Simulation summary

CuPt2AgAl4 (space group No. 47) / HSE06 / unit cell volume: 116.6 Å³ / number of formula units Z: 1 / volume per atom: 14.57 Å³
CdSn4Se5 (space group No. 139) / HSE06 / unit cell volume (Z = 2): 535.6 Å³
SmAgS2 (space group No. 166) / vdW-DF-cx / unit cell volume (hexagonal axes, Z = 3): 255.1 Å³ / volume per atom: 21.26 Å³
Ag2InSe2S (space group No. 9) / PBEsol / unit-cell volume (24 atoms): 605.9 Å³
La2InCd (space group No. 123) / HSE06 / unit-cell volume (Z = 1): 124.0 Å³
TiVW2 (space group No. 216) / r2SCAN / unit-cell volume (16 atoms): 247.5 Å³
LuYCl3 (space group C2/m) / HSEsol / cell volume V (20 atoms): 493.8 Å³
potassium hexabromoselenate (space group No. 128) / r²SCAN+rVV10 / unit cell volume (18 atoms): 551.9 Å³